CdYAuGa in F4̄3m, No. 216 by PET-OMat-S (machine-learned potential) (remark: without LO-TO splitting) -> highest zone-center phonon 149 cm⁻¹
zinc-blende ZnS in F4̄3m, No. 216, V_S-V_Zn pair by hybrid DFT (HSE06) (remark: shallow levels aren't counted) -> lowest stable charge -2 e
YAlO3 in Pmc21 by r2SCAN+SOC -> valence spin splitting 0.00 meV, conduction spin splitting 0.00 meV
Fe₂PdI₈ in C2/m, No. 12 by r2SCAN+U+rVV10 -> electron mass (at 40° from the normal to the ab plane) 4.1 m_e, electron mass (along b) 9.7 m_e
Ni₃IrCu₂ in Fddd, No. 70 by DFT (r2SCAN) -> nearest neighbours (Ni–Cu) 2.49 Å, nearest neighbours (Ni–Ir) 2.53 Å
SrNiRuO₆ in C2, No. 5, (021) surface, O-terminated, with O and Ni beneath by r2SCAN+U -> work function 5.9 eV
MoRhP in Pnma, No. 62, (111) surface by DFT (r2SCAN) -> surface energy 2.2 J/m²
Co2ZrSi2 in I4/mmm, W substituting for Zr, 1 in 5 by hybrid DFT (HSE06) -> substitution energy 3.6 eV
Cr₂Si in I4/mmm, No. 139 by r2SCAN+rVV10 -> magnetic moment 0.0 μB per atom
Ag₂Zn₂Sn in P4/mbm, No. 127, point defect Li_Zn, 1 out of 12 by DFT (r2SCAN) -> density of states within about 0.4 eV of the Fermi level 0.273 states/eV per atom
GdIr in P6₃/mmc, No. 194 by DFT (PBEsol) -> longitudinal speed of sound in a polycrystal 3.449 km/s, transverse speed of sound in a polycrystal 1.582 km/s, elastic Debye temperature 188.3 K
rock-salt YAs in Fm3̄m, No. 225, conduction electrons by HSE06+SOC -> highest power factor over relaxation time (300 K) 2.7 ×10¹⁰ W/(m K² s), highest power factor over relaxation time (600 K) 10 ×10¹⁰ W/(m K² s), highest power factor over relaxation time (900 K) 22 ×10¹⁰ W/(m K² s)